With r2SCAN+rVV10 shifted to the HSE06 gap, we obtain for As2 F14 H2 Mg1 [P-1] a refractive index at 589 nm (at 28° from a) of 1.39, a refractive index at 589 nm (at 17° from c) of 1.39 and a refractive index at 589 nm (at 33° from b) of 1.42.

With r2SCAN shifted to the HSE06 gap, we obtain for LaNbRh2Bi2 [Pmn21] a refractive index at 589 nm (along a) of 5.90, a refractive index at 589 nm (along b) of 6.28 and a refractive index at 589 nm (along c) of 5.82.